Simulation summary

| Crystal | Space group | Theory | Remark | Result |
|---|---|---|---|---|
| hexagonal zirconium aluminum oxide (Zr2AlO) | P63/mmc, #194 | MACE-MPA-0 (machine-learned potential) | doubtful: it relaxed to a cell whose proportions differ from the given one's by over 8% | unit cell volume (8 atoms) 131.9 Å³; volume per atom 16.49 Å³ |
| CrSn3 | I4/mmm | DFT-r2SCAN | - | cell volume V (16 atoms) 382.8 Å³; volume per atom 23.92 Å³ |
| PdNiCuSi | I-4m2 | TPSS | - | conventional cell volume 96.53 Å³; number of formula units Z 2; volume per atom 12.07 Å³ |
| MgTiF6 | P-31c | DFT-HSE06 | - | unit-cell volume (Z = 2) 201.4 Å³ |
| hexagonal praseodymium ruthenium silicide (PrRu3Si2) | P6/mmm, #191 | DFT-PBE | - | unit cell volume 100.3 Å³; number of atoms in the cell 6 |
| Ba2Zr6N9 | P-1 | DFT-r2SCAN | - | conventional cell volume (34 atoms) 515.1 Å³ |
| CsTl4Bi2 | Cmmm | r2SCAN+rVV10 | - | volume of the unit cell (Z = 2) 506.0 Å³ |
| Ti5NiN | P21/m | DFT-r2SCAN | - | volume of the unit cell (Z = 4) 395.9 Å³; volume per atom 14.14 Å³ |
| rhombohedral K3PS3 | R3m, #160 | DFT-PBEsol | - | conventional cell volume (hexagonal axes) 553.6 Å³; number of formula units Z 3 |
| rhombohedral Mn3Fe2Co2 intermetallic | R3m, #160 | DFT-PBEsol | - | unit cell volume (hexagonal axes, 21 atoms) 211.2 Å³; volume per atom 10.06 Å³ |
| orthorhombic Y5RhIn2 intermetallic | Pbam, #55 | DFT-r2SCAN | - | unit-cell volume 436.0 Å³; number of atoms in the cell 16; volume per atom 27.25 Å³ |
| trigonal KGeSiH | P3m1, #156 | DFT-r2SCAN | - | unit cell volume (4 atoms) 82.20 Å³; volume per atom 20.55 Å³ |